DFT results

With PET-OMat-S (machine-learned potential), we obtain for tellurium (Te) (space group Pm$\bar{3}$m, No. 221) a volume of the conventional unit cell of 32.86 Å³ and a number of atoms in the cell of 1.
With r2SCAN, we obtain for Y$_4$AlSi$_3$ (space group Pmm2, No. 25) a unit-cell volume (Z = 1) of 180.8 Å³ and a volume per atom of 22.60 Å³.
With r2SCAN, we obtain for ordered Al$_{0.625}$In$_{0.125}$Ga$_{0.25}$P$_{0.75}$As$_{0.25}$ (space group P1, No. 1) a unit cell volume of 346.6 Å³ and a number of atoms in the cell of 16.
Calculations on chi-WCo$_3$ with PBE yield a cell volume of 92.41 Å³ and a number of atoms in the cell of 8.
With PET-OMat-S (machine-learned potential), we obtain for CsCl-type BePd a cell volume (2 atoms) of 22.58 Å³.
Calculations on C$_7$F$_5$N (space group Pc, No. 7) with HSE06+D3 yield a cell volume V (Z = 2) of 344.9 Å³ and a volume per atom of 13.26 Å³.
Calculations on Ga4N3As (space group P3m1) with r2SCAN yield a volume of the unit cell of 110.2 Å³ and a number of atoms in the cell of 8.
With r2SCAN, we obtain for Ba$_5$Se$_4$Te (space group I4/m, No. 87) a cell volume of 763.0 Å³, a number of formula units Z of 2 and a volume per atom of 38.15 Å³.
With mBEEF, we obtain for Al$_4$CN$_2$Se (space group I$\bar{4}$2m, No. 121) a volume of the conventional unit cell of 208.3 Å³ and a number of formula units Z of 2.
With r2SCAN, we obtain for Ni2BeZn2 (space group I4/mmm) a cell volume (Z = 2) of 109.2 Å³.
With rVV10, we obtain for La2CCl2 (space group P-3m1) a unit cell volume (5 atoms) of 131.3 Å³.
With SevenNet-0 (machine-learned potential), we obtain for KO$_3$Br (space group R3m, No. 160) a unit-cell volume (hexagonal axes, Z = 3) of 277.7 Å³.